Simulation summary

| Crystal | Space group | System | measured | Method | Remark | Result |
|---|---|---|---|---|---|---|
| trigonal CoNi2Cu2(0001) surface | P-3m1, No. 164 | 10.2 Å thin film | - | PBEsol+DMFT | - | electronic heat capacity coefficient γ 51.30 mJ/(mol K²) |
| orthorhombic Zr2NiN | Cmcm, No. 63 | - | - | r2SCAN | - | energy above hull 89 meV/atom; cohesive energy 6.32 eV/atom; states at Fermi level 0.67 per eV per atom; unenhanced Sommerfeld coefficient 6.28 mJ/(mol K²); density 7.32 g/cm³ |
| FeC2 | Pmmn | - | - | PBEsol+DMFT | - | electronic heat capacity coefficient γ 8.349 mJ/(mol K²) |
| orthorhombic SrIn2As | Amm2, No. 38 | - | - | r2SCAN+rVV10 | - | energy above hull 132 meV/atom; cohesive energy 3.18 eV/atom; states at Fermi level 0.32 per eV per atom; unenhanced Sommerfeld coefficient 3.04 mJ/(mol K²); density 5.84 g/cm³ |
| Sr2Ni2Rh | Immm | - | - | r2SCAN | - | energy above hull 61 meV/atom; cohesive energy 3.76 eV/atom; states at Fermi level 0.48 per eV per atom; unenhanced Sommerfeld coefficient 5.70 mJ/(mol K²); density 6.35 g/cm³ |
| hexagonal AuCoSe2 | P63/mmc, No. 194 | in the AuCoS2 lattice | - | PBEsol+DMFT | - | electronic heat capacity coefficient γ 2.444 mJ/(mol K²) |
| hexagonal ruthenium monoboride (RuB) | P63/mmc, No. 194 | - | - | PBEsol+DMFT | - | electronic heat capacity coefficient γ 1.324 mJ/(mol K²) |
| tetragonal Co2AlGe | P4/mmm, No. 123 | - | - | r2SCAN | - | energy above hull 58 meV/atom; cohesive energy 4.49 eV/atom; states at Fermi level 0.26 per eV per atom; unenhanced Sommerfeld coefficient 2.44 mJ/(mol K²); density 7.83 g/cm³ |
| amorphous titanium tantalum oxide (Ti0.88Ta0.12O2.06) | - | - | - | r2SCAN+rVV10 | a learned potential made the glass | vibrational entropy at 300 K 2.09 k_B per atom; zero-point energy 74.5 meV/atom |
| Zr4C2PS | P-6m2 | - | - | r2SCAN | - | energy above hull 29 meV/atom; cohesive energy 6.93 eV/atom; states at Fermi level 0.38 per eV per atom; unenhanced Sommerfeld coefficient 7.12 mJ/(mol K²); density 5.99 g/cm³ |
| monoclinic Ca5As4P4 | C2/m, No. 12 | - | - | r2SCAN | - | isochoric heat capacity (50 K) 77 J/(mol K); isochoric heat capacity (100 K) 183 J/(mol K); isochoric heat capacity (200 K) 269 J/(mol K); isochoric heat capacity (298 K) 296 J/(mol K); isochoric heat capacity (600 K) 317 J/(mol K); isochoric heat capacity (1000 K) 321 J/(mol K) |
| hexagonal Mo4Co3 | P6/mmm, No. 191 | - | - | r2SCAN | - | energy above hull 121 meV/atom; cohesive energy 5.12 eV/atom; states at Fermi level 0.72 per eV per atom; unenhanced Sommerfeld coefficient 11.83 mJ/(mol K²); density 9.89 g/cm³ |
| orthorhombic ScCoB | Pnma, No. 62 | - | - | r2SCAN | - | energy above hull 128 meV/atom; cohesive energy 5.44 eV/atom; states at Fermi level 0.40 per eV per atom; unenhanced Sommerfeld coefficient 2.85 mJ/(mol K²); density 5.32 g/cm³ |
| monoclinic Sr3ScZr2As6 | C2/m, No. 12 | - | - | r2SCAN+rVV10 | - | energy above hull 32 meV/atom; cohesive energy 4.75 eV/atom; states at Fermi level 0.23 per eV per atom; unenhanced Sommerfeld coefficient 6.6 mJ/(mol K²); density 5.23 g/cm³ |
| Nb3NiN | Cmcm | - | - | r2SCAN | - | energy above hull 93 meV/atom; cohesive energy 6.42 eV/atom; states at Fermi level 1.06 per eV per atom; unenhanced Sommerfeld coefficient 12.50 mJ/(mol K²); density 8.44 g/cm³ |
| orthorhombic SrNi2Zn3 | Cmcm, No. 63 | - | - | PBEsol+DMFT | - | electronic heat capacity coefficient γ 7.422 mJ/(mol K²) |
| B33 TiNi | Cmcm | - | TiNi (austenite, Pm-3m): density 6.45 g/cm³ | r2SCAN | - | energy above hull 0.0 meV/atom; cohesive energy 5.07 eV/atom; states at Fermi level 0.38 per eV per atom; unenhanced Sommerfeld coefficient 1.82 mJ/(mol K²); density 6.54 g/cm³ |
| monoclinic Ba2PdPt | P21/m, No. 11 | - | - | r2SCAN | - | energy above hull 19 meV/atom; cohesive energy 4.19 eV/atom; states at Fermi level 0.13 per eV per atom; unenhanced Sommerfeld coefficient 1.24 mJ/(mol K²); density 7.96 g/cm³; formation energy with spin-orbit coupling -0.689 eV/atom |
| orthorhombic Ca6Pd2Bi | Immm, No. 71 | - | - | r2SCAN | - | energy above hull 59 meV/atom; cohesive energy 3.17 eV/atom; states at Fermi level 0.58 per eV per atom; unenhanced Sommerfeld coefficient 12.33 mJ/(mol K²); density 4.12 g/cm³; formation energy with spin-orbit coupling -0.606 eV/atom |
| orthorhombic SrIrGe2 | Cmcm, No. 63 | - | - | r2SCAN | - | energy above hull 63 meV/atom; cohesive energy 4.77 eV/atom; states at Fermi level 0.40 per eV per atom; unenhanced Sommerfeld coefficient 3.76 mJ/(mol K²); density 8.36 g/cm³; formation energy with spin-orbit coupling -0.596 eV/atom |
| cubic ScTi3N4 | Pm-3m, No. 221 | in the ScHf3N4 lattice | - | PBEsol+DMFT | - | electronic heat capacity coefficient γ 11.496 mJ/(mol K²) |
| CoPdAs4 | P2/m | - | - | a learned potential, harmonic, at constant volume, without any electrons' part, on a structure that the potential relaxed and DFT didn't | - | harmonic heat capacity at 298 K by a learned potential 138.0 J/(mol K) |
| orthorhombic CaLa4Sb5 | Immm, No. 71 | - | - | r2SCAN+rVV10 | - | energy above hull 54 meV/atom; cohesive energy 4.69 eV/atom; states at Fermi level 0.49 per eV per atom; unenhanced Sommerfeld coefficient 11.5 mJ/(mol K²); density 5.81 g/cm³; formation energy with spin-orbit coupling -1.390 eV/atom |
| amorphous Si49Y30Al21 oxynitride with 32% N | - | - | - | r2SCAN+rVV10 | a learned potential made the glass | vibrational entropy at 300 K 1.79 k_B per atom; zero-point energy 90.9 meV/atom |